DFT results

K4UO5 (space group No. 2), p-type carriers by HSE06+SOC (remark: The holes are so heavy that they may hop rather than move in bands, which the calculation assumes) → thermoelectric power at 300 K and a carrier density of 1e+18 cm⁻³ 786 μV/K, thermoelectric power at 300 K and a carrier density of 1e+19 cm⁻³ 588 μV/K, thermoelectric power at 300 K and a carrier density of 1e+20 cm⁻³ 389 μV/K, thermoelectric power at 300 K and a carrier density of 1e+21 cm⁻³ 191 μV/K
Ge7Si25 (space group No. 1), conduction-band electrons by r²SCAN+SOC (remark: The undoped crystal's own electrons and holes change the coefficient by 10 μV/K or more up to 10¹⁸ per cm³ at 600 K and up to 10¹⁹ at 900 K, and the second set's often at heavier doping and lower temperature too. Those values hang on the gap, and on giving electrons and holes the same relaxation time. r2SCAN usually makes a gap too narrow. HSE06 gives these bands a gap of 1.03 eV) → thermoelectric power at 300 K and a carrier density of 1e+18 cm⁻³ -518 μV/K, thermoelectric power at 300 K and a carrier density of 1e+19 cm⁻³ -320 μV/K, thermoelectric power at 300 K and a carrier density of 1e+20 cm⁻³ -134 μV/K, thermoelectric power at 300 K and a carrier density of 1e+21 cm⁻³ -32 μV/K
Ag2CdSnTe2Se2 (space group Fmm2), holes by HSE06+SOC → thermoelectric power at 300 K and a carrier density of 1e+18 cm⁻³ 381 μV/K, thermoelectric power at 300 K and a carrier density of 1e+19 cm⁻³ 208 μV/K, thermoelectric power at 300 K and a carrier density of 1e+20 cm⁻³ 98 μV/K, thermoelectric power at 300 K and a carrier density of 1e+21 cm⁻³ 51 μV/K
CoSb3 skutterudite, p-type carriers by HSE06+SOC → thermoelectric power at 300 K and a carrier density of 1e+18 cm⁻³ 237 μV/K, thermoelectric power at 300 K and a carrier density of 1e+19 cm⁻³ 78 μV/K, thermoelectric power at 300 K and a carrier density of 1e+20 cm⁻³ 47 μV/K
ordered Ba0.5Sr0.5As3 (space group No. 8), p-type carriers by HSE06+SOC → thermoelectric power at 300 K and a carrier density of 1e+18 cm⁻³ 81 μV/K, thermoelectric power at 300 K and a carrier density of 1e+19 cm⁻³ 180 μV/K, thermoelectric power at 300 K and a carrier density of 1e+20 cm⁻³ 80 μV/K
MgAu2F8 (space group No. 14), p-type carriers by HSE06+SOC (remark: The holes are so heavy that they may hop rather than move in bands, which the calculation assumes) → thermoelectric power at 300 K and a carrier density of 1e+18 cm⁻³ 790 μV/K, thermoelectric power at 300 K and a carrier density of 1e+19 cm⁻³ 592 μV/K, thermoelectric power at 300 K and a carrier density of 1e+20 cm⁻³ 393 μV/K, thermoelectric power at 300 K and a carrier density of 1e+21 cm⁻³ 195 μV/K
CaZnOSe (space group No. 186), conduction-band electrons by r²SCAN+SOC → thermoelectric power at 300 K and a carrier density of 1e+18 cm⁻³ -308 μV/K, thermoelectric power at 300 K and a carrier density of 1e+19 cm⁻³ -132 μV/K, thermoelectric power at 300 K and a carrier density of 1e+20 cm⁻³ -35 μV/K
SrAl2O(BO3)2 (space group No. 167), p-type carriers by r²SCAN+SOC (remark: The holes are so heavy that they may hop rather than move in bands, which the calculation assumes) → thermoelectric power at 300 K and a carrier density of 1e+18 cm⁻³ 801 μV/K, thermoelectric power at 300 K and a carrier density of 1e+19 cm⁻³ 602 μV/K, thermoelectric power at 300 K and a carrier density of 1e+20 cm⁻³ 404 μV/K, thermoelectric power at 300 K and a carrier density of 1e+21 cm⁻³ 209 μV/K
NaLi3(NH2)4 (space group No. 82), p-type carriers by HSE06+SOC → thermoelectric power at 300 K and a carrier density of 1e+18 cm⁻³ 809 μV/K, thermoelectric power at 300 K and a carrier density of 1e+19 cm⁻³ 611 μV/K, thermoelectric power at 300 K and a carrier density of 1e+20 cm⁻³ 413 μV/K, thermoelectric power at 300 K and a carrier density of 1e+21 cm⁻³ 219 μV/K
Ag2Bi2O2SeS (space group P4mm), electrons by HSE06+SOC → thermoelectric power at 300 K and a carrier density of 1e+18 cm⁻³ -320 μV/K, thermoelectric power at 300 K and a carrier density of 1e+19 cm⁻³ -143 μV/K, thermoelectric power at 300 K and a carrier density of 1e+20 cm⁻³ -54 μV/K
Li3SbO4 (space group P2/c), holes by HSE06+SOC → thermoelectric power at 300 K and a carrier density of 1e+18 cm⁻³ 710 μV/K, thermoelectric power at 300 K and a carrier density of 1e+19 cm⁻³ 512 μV/K, thermoelectric power at 300 K and a carrier density of 1e+20 cm⁻³ 318 μV/K, thermoelectric power at 300 K and a carrier density of 1e+21 cm⁻³ 151 μV/K
MgZnSeS (space group No. 160), conduction-band electrons by HSE06+SOC → thermoelectric power at 300 K and a carrier density of 1e+18 cm⁻³ -277 μV/K, thermoelectric power at 300 K and a carrier density of 1e+19 cm⁻³ -109 μV/K, thermoelectric power at 300 K and a carrier density of 1e+20 cm⁻³ -28 μV/K
BaInAsO (space group Pmc21), electrons by r²SCAN+SOC (remark: The undoped crystal's own electrons and holes change the coefficient by 10 μV/K or more up to 10¹⁸ per cm³ at 900 K, and the second set's often at heavier doping and lower temperature too. Those values hang on the gap, and on giving electrons and holes the same relaxation time. r2SCAN usually makes a gap too narrow. HSE06 gives these bands a gap of 1.08 eV) → thermoelectric power at 300 K and a carrier density of 1e+18 cm⁻³ -349 μV/K, thermoelectric power at 300 K and a carrier density of 1e+19 cm⁻³ -166 μV/K, thermoelectric power at 300 K and a carrier density of 1e+20 cm⁻³ -50 μV/K
Te3Se4 (space group No. 12), p-type carriers by r²SCAN+SOC (remark: The undoped crystal's own electrons and holes change the coefficient by 10 μV/K or more up to 10²¹ per cm³ at 300 K, up to 10²¹ at 600 K and up to 10²¹ at 900 K, and the second set's often at heavier doping and lower temperature too. Those values, of which some even have their sign reversed, hang on the overlap, and on giving electrons and holes the same relaxation time. r2SCAN can close a real gap. HSE06 gives these bands no gap) → thermoelectric power at 300 K and a carrier density of 1e+18 cm⁻³ 0 μV/K, thermoelectric power at 300 K and a carrier density of 1e+19 cm⁻³ 0 μV/K, thermoelectric power at 300 K and a carrier density of 1e+20 cm⁻³ -1 μV/K, thermoelectric power at 300 K and a carrier density of 1e+21 cm⁻³ -6 μV/K
MoO3 (space group No. 129), conduction-band electrons by HSE06+SOC → thermoelectric power at 300 K and a carrier density of 1e+18 cm⁻³ -496 μV/K, thermoelectric power at 300 K and a carrier density of 1e+19 cm⁻³ -297 μV/K, thermoelectric power at 300 K and a carrier density of 1e+20 cm⁻³ -106 μV/K, thermoelectric power at 300 K and a carrier density of 1e+21 cm⁻³ -13 μV/K
Cu2ZnSiSe4 (space group I-4), holes by HSE06+SOC → thermoelectric power at 300 K and a carrier density of 1e+18 cm⁻³ 520 μV/K, thermoelectric power at 300 K and a carrier density of 1e+19 cm⁻³ 328 μV/K, thermoelectric power at 300 K and a carrier density of 1e+20 cm⁻³ 164 μV/K, thermoelectric power at 300 K and a carrier density of 1e+21 cm⁻³ 63 μV/K
SrLa2HfO6 (space group No. 146), conduction-band electrons by HSE06+SOC → thermoelectric power at 300 K and a carrier density of 1e+18 cm⁻³ -412 μV/K, thermoelectric power at 300 K and a carrier density of 1e+19 cm⁻³ -222 μV/K, thermoelectric power at 300 K and a carrier density of 1e+20 cm⁻³ -76 μV/K, thermoelectric power at 300 K and a carrier density of 1e+21 cm⁻³ -40 μV/K
AlNbO4 (space group No. 12), conduction-band electrons by HSE06+SOC → thermoelectric power at 300 K and a carrier density of 1e+18 cm⁻³ -590 μV/K, thermoelectric power at 300 K and a carrier density of 1e+19 cm⁻³ -393 μV/K, thermoelectric power at 300 K and a carrier density of 1e+20 cm⁻³ -208 μV/K, thermoelectric power at 300 K and a carrier density of 1e+21 cm⁻³ -85 μV/K
ZrRh3B (space group No. 221), p-type carriers by r²SCAN+SOC (remark: The undoped crystal's own electrons and holes change the coefficient by 10 μV/K or more up to 10²⁰ per cm³ at 300 K, up to 10²⁰ at 600 K and up to 10²¹ at 900 K, and the second set's often at heavier doping and lower temperature too. Those values, of which some even have their sign reversed, hang on the overlap, and on giving electrons and holes the same relaxation time. r2SCAN can close a real gap. HSE06 gives these bands no gap) → thermoelectric power at 300 K and a carrier density of 1e+18 cm⁻³ -11 μV/K, thermoelectric power at 300 K and a carrier density of 1e+19 cm⁻³ -10 μV/K, thermoelectric power at 300 K and a carrier density of 1e+20 cm⁻³ 6 μV/K, thermoelectric power at 300 K and a carrier density of 1e+21 cm⁻³ 69 μV/K
BaCuAs (space group P63/mmc), holes by r²SCAN+SOC (remark: The undoped crystal's own electrons and holes change the coefficient by 10 μV/K or more up to 10²⁰ per cm³ at 300 K, up to 10²⁰ at 600 K and up to 10²⁰ at 900 K, and the second set's often at heavier doping and lower temperature too. Those values, of which some even have their sign reversed, hang on the overlap, and on giving electrons and holes the same relaxation time. r2SCAN can close a real gap. HSE06 gives these bands a gap of 0.10 eV) → thermoelectric power at 300 K and a carrier density of 1e+18 cm⁻³ -2 μV/K, thermoelectric power at 300 K and a carrier density of 1e+19 cm⁻³ 0 μV/K, thermoelectric power at 300 K and a carrier density of 1e+20 cm⁻³ 18 μV/K, thermoelectric power at 300 K and a carrier density of 1e+21 cm⁻³ 20 μV/K
LaOBr (space group No. 129), p-type carriers by r²SCAN+SOC → thermoelectric power at 300 K and a carrier density of 1e+18 cm⁻³ 573 μV/K, thermoelectric power at 300 K and a carrier density of 1e+19 cm⁻³ 380 μV/K, thermoelectric power at 300 K and a carrier density of 1e+20 cm⁻³ 216 μV/K, thermoelectric power at 300 K and a carrier density of 1e+21 cm⁻³ 96 μV/K
LaTaO4 (space group Pbca), electrons by r²SCAN+SOC → thermoelectric power at 300 K and a carrier density of 1e+18 cm⁻³ -549 μV/K, thermoelectric power at 300 K and a carrier density of 1e+19 cm⁻³ -351 μV/K, thermoelectric power at 300 K and a carrier density of 1e+20 cm⁻³ -154 μV/K, thermoelectric power at 300 K and a carrier density of 1e+21 cm⁻³ -22 μV/K
CuInTiS4 (space group No. 74), conduction-band electrons by HSE06+SOC → thermoelectric power at 300 K and a carrier density of 1e+18 cm⁻³ -397 μV/K, thermoelectric power at 300 K and a carrier density of 1e+19 cm⁻³ -211 μV/K, thermoelectric power at 300 K and a carrier density of 1e+20 cm⁻³ -86 μV/K, thermoelectric power at 300 K and a carrier density of 1e+21 cm⁻³ -28 μV/K
TlHgAsS3 (space group Cmce), holes by r²SCAN+SOC → thermoelectric power at 300 K and a carrier density of 1e+18 cm⁻³ 584 μV/K, thermoelectric power at 300 K and a carrier density of 1e+19 cm⁻³ 388 μV/K, thermoelectric power at 300 K and a carrier density of 1e+20 cm⁻³ 207 μV/K, thermoelectric power at 300 K and a carrier density of 1e+21 cm⁻³ 69 μV/K